Calculated properties

* tetragonal FeIr2W in I4/mmm: r²SCAN elastic constant C11 420 GPa, elastic constant C12 246 GPa, elastic constant C13 237 GPa, elastic constant C33 505 GPa, elastic constant C44 193 GPa, elastic constant C66 246 GPa
* orthorhombic Al2GeSiY2 in Amm2: r²SCAN elastic constant C44 87.3 GPa, elastic constant C55 59.4 GPa, elastic constant C66 49.9 GPa
* triclinic NiZr4 in P-1: r²SCAN elastic constant C24 4.5 GPa, elastic constant C25 11.0 GPa, elastic constant C26 2.8 GPa, elastic constant C34 -3.5 GPa, elastic constant C35 0.5 GPa, elastic constant C36 -6.0 GPa
* orthorhombic MnNiSi in Pnma: r²SCAN elastic constant C11 216 GPa, elastic constant C12 124 GPa, elastic constant C13 86.5 GPa, elastic constant C22 228 GPa, elastic constant C23 117 GPa, elastic constant C33 316 GPa
* Ni2PtSn4 in R-3m: r²SCAN elastic constant C11 176 GPa, elastic constant C12 96.8 GPa, elastic constant C13 73.0 GPa, elastic constant C33 208 GPa, elastic constant C44 62.4 GPa, elastic constant C14 -7.0 GPa
* SrCr(AsO4)2 in C2/m: r²SCAN+U elastic constant C44 52.6 GPa, elastic constant C55 48.9 GPa, elastic constant C66 46.8 GPa, elastic constant C15 -20.2 GPa, elastic constant C25 -18.9 GPa, elastic constant C35 -15.3 GPa
* triclinic C17H14CuN5S in P-1: r²SCAN+rVV10 elastic constant C24 -0.3 GPa, elastic constant C25 0.2 GPa, elastic constant C26 1.4 GPa, elastic constant C34 -1.6 GPa, elastic constant C35 -5.0 GPa, elastic constant C36 1.9 GPa
* cubic Co16Hf6Si7 in Fm-3m: r²SCAN elastic constant C11 391 GPa, elastic constant C12 115 GPa, elastic constant C44 122 GPa
* orthorhombic Bi5La2Sn in Cmmm: r²SCAN+rVV10 elastic constant C44 21.0 GPa, elastic constant C55 22.9 GPa, elastic constant C66 27.9 GPa
* monoclinic CoFeSb4 in P2/m: r²SCAN elastic constant C44 51.0 GPa, elastic constant C55 107 GPa, elastic constant C66 90.7 GPa, elastic constant C15 1.5 GPa, elastic constant C25 3.8 GPa, elastic constant C35 4.8 GPa
* Mn2Ir in Cmcm: r²SCAN elastic constant C44 122 GPa, elastic constant C55 146 GPa, elastic constant C66 144 GPa
* Zn3BeSe4 in P-43m: r²SCAN elastic constant C11 98.9 GPa, elastic constant C12 53.6 GPa, elastic constant C44 46.3 GPa